Computed values

trigonal AlMoN2 (P-3m1) / PBEsol / unit cell volume (4 atoms): 36.43 Å³
tetragonal Ba2NiPdN (P4/mmm) / r2SCAN / unit cell volume (Z = 1): 114.9 Å³ / volume per atom: 22.99 Å³
trigonal Ba3SrNb2O9 (P-3m1) / MACE-MPA-0 (machine-learned potential) / unit cell volume (Z = 1): 246.4 Å³ / volume per atom: 16.42 Å³
rhombohedral Ba4CoRe2O12 (R-3m) / r2SCAN / unit cell volume (hexagonal axes, Z = 3): 782.6 Å³ / volume per atom: 13.73 Å³
tetragonal Rb2InAuH6 (I4/mmm) / PET-MAD-S 1.6 (machine-learned potential) / unit cell volume (Z = 2): 297.8 Å³
monoclinic SnSiSe3 (C2/m) / r2SCAN+rVV10 / unit cell volume (Z = 4): 530.4 Å³ / volume per atom: 26.52 Å³
tetragonal BaZnBiSb (I4/mmm) / r2SCAN / unit cell volume (16 atoms): 502.9 Å³
InGaP2 (P4/mmm) / PBE / unit cell volume (4 atoms): 78.20 Å³
orthorhombic HgBe2S2Se (Imm2) / SevenNet-0+D3(BJ) (machine-learned potential) / unit cell volume: 214.2 Å³ / number of atoms in the cell: 12
hexagonal ScCo2C (P6222) / r2SCAN / unit cell volume: 135.2 Å³ / number of formula units Z: 3
monoclinic BiSbTe3 (C2/m) / PET-OMat-S+D3(BJ) (machine-learned potential) / unit cell volume (20 atoms): 656.6 Å³
C9H8N4 (P42/n) / r2SCAN+rVV10 / unit cell volume (42 atoms): 445.2 Å³
trigonal PtPd2Te3Se3 (P3m1) / PET-OMat-S (machine-learned potential) / unit cell volume: 207.1 Å³ / number of formula units Z: 1
monoclinic Hf2GeSi3N8 (Cm) / PBE / unit cell volume: 305.1 Å³ / number of formula units Z: 2
cubic NaBaYWO6 (F-43m) / PBEsol / unit cell volume: 566.5 Å³ / number of atoms in the cell: 40 / volume per atom: 14.16 Å³
orthorhombic GaAlCl4 (Pnna) / r2SCAN+rVV10 / unit cell volume: 627.8 Å³ / number of atoms in the cell: 24 / volume per atom: 26.16 Å³